Calculations on Al6Co3NiRh2 (Immm) with HISS yield a unit cell volume of 282.9 Å³, a number of atoms in the cell of 24 and a volume per atom of 11.79 Å³.
With DFT-r2SCAN, we obtain for In2Mg5Sn4 (P2/m) a unit cell volume (Z = 1) of 275.2 Å³.
Calculations on Rh2ScSn (Fm-3m) with DFT-r2SCAN yield a unit cell volume of 263.0 Å³ and a number of atoms in the cell of 16.
Calculations on BGaN2 (P-4m2) with PET-MAD-S 1.6+D3(BJ) (machine-learned potential) yield a unit cell volume of 33.17 Å³ and a number of formula units Z of 1.
With DFT-HSE06, we obtain for LaLi2Pd2 (Fmmm) a unit cell volume of 394.4 Å³ and a number of formula units Z of 4.
Calculations on Ti5Cd3 (Cmmm) with DFT-r2SCAN yield a unit cell volume of 289.5 Å³, a number of formula units Z of 2 and a volume per atom of 18.09 Å³.
With DFT-PBE, we obtain for Pd3Co3GeSi2 (P-6) a unit cell volume of 117.6 Å³ and a number of formula units Z of 1.
Calculations on Al6Cu7Rh (R-3m) with DFT-r2SCAN yield a unit cell volume (hexagonal axes) of 534.7 Å³, a number of formula units Z of 3 and a volume per atom of 12.73 Å³.
Calculations on FeMn (P4/nmm) with DFT-r2SCAN yield a unit cell volume (Z = 2) of 52.52 Å³.
With r2SCAN+rVV10, we obtain for CsHgLiS2 (Cmme) a unit cell volume of 538.0 Å³ and a number of formula units Z of 4.
With r2SCAN+rVV10+SOC, we obtain for BCo (Cmcm) a unit cell volume (Z = 4) of 60.67 Å³.
Calculations on BaLa (P-3m1) with DFT (LDA) yield a unit cell volume (4 atoms) of 165.8 Å³.
With DFT-r2SCAN, we obtain for Ca2La2Sn3 (I213) a unit cell volume of 919.2 Å³ and a number of atoms in the cell of 28.
With PET-OMat-S (machine-learned potential), we obtain for Fe2IrRh6Ti3 (C2/m) a unit cell volume of 336.0 Å³ and a number of atoms in the cell of 24.
Calculations on Mg2Pb4SSn2Te7 (P1) with PET-OMAD-S (machine-learned potential) yield a unit cell volume (16 atoms) of 479.8 Å³.
Calculations on CdFe2O4 (I41/amd) with DFT-r2SCAN yield a unit cell volume of 331.2 Å³ and a number of atoms in the cell of 28.
With DFT-PBEsol, we obtain for CaNaS2Tl (C2/m) a unit cell volume of 500.3 Å³, a number of formula units Z of 4 and a volume per atom of 25.01 Å³.
Calculations on ZnCdO4 (P21/c) with DFT-HSE06 yield a unit cell volume of 132.5 Å³ and a number of atoms in the cell of 12.
With RPBE, we obtain for wurtzite MgTe (P63mc) a unit cell volume (4 atoms) of 142.1 Å³ and a volume per atom of 35.52 Å³.
With AM05, we obtain for BaGaZn3 (I4mm) a unit cell volume (10 atoms) of 212.8 Å³.
Calculations on SnTe (R3m) with DFT-PBEsol yield a unit cell volume (hexagonal axes) of 186.7 Å³ and a number of formula units Z of 3.
Calculations on BeAg2SnTe4 (I-4) with DFT-HSE06 yield a unit cell volume (Z = 2) of 484.9 Å³.
With BEEF-vdW, we obtain for Al2Cu4Ru (I4mm) a unit cell volume of 189.0 Å³, a number of formula units Z of 2 and a volume per atom of 13.50 Å³.
Calculations on Er3Fe4Ge4 (Immm) with DFT-r2SCAN yield a unit cell volume (Z = 2) of 379.7 Å³.
With DFT-r2SCAN, we obtain for As2GaIn3Sb2 (Pmm2) a unit cell volume of 242.0 Å³ and a number of formula units Z of 1.
Calculations on full-Heusler CsK2Sb with MACE-MPA-0 (machine-learned potential) yield a unit cell volume of 638.2 Å³, a number of atoms in the cell of 16 and a volume per atom of 39.88 Å³.
With optB88-vdW, we obtain for Pt2RhSn (P4/mmm) a unit cell volume (Z = 1) of 65.30 Å³ and a volume per atom of 16.33 Å³.
With DFT-r2SCAN, we obtain for Be2CO3Sc2 (P21) a unit cell volume of 156.2 Å³ and a number of atoms in the cell of 16.
With PET-OMat-S (machine-learned potential), we obtain for CuNi2Sn (Ama2) a unit cell volume of 213.2 Å³ and a number of atoms in the cell of 16.
Calculations on CIn2OY6 (Fm-3m) with DFT-r2SCAN yield a unit cell volume of 907.6 Å³ and a number of atoms in the cell of 40.
With DFT-PBEsol, we obtain for CoMnO8W2 (P2) a unit cell volume of 129.8 Å³ and a number of formula units Z of 1.
With DFT-r2SCAN, we obtain for Heusler GaNi2V a unit cell volume of 189.2 Å³ and a number of formula units Z of 4.